Computed values

* CuCr(NH₃)₄O₄ (C2/c, #15): r2SCAN+rVV10 atomic volume 8.2 Å³ per atom
* Ti₂CoZn (P4/mmm, #123): DFT (r2SCAN) atomic volume 14.4 Å³ per atom
* LaGaTe₂ (P2₁/m, #11): r2SCAN+rVV10 atomic volume 29.4 Å³ per atom
* RhAl₃ (Cmcm, #63): hybrid DFT (HSE06) atomic volume 14.5 Å³ per atom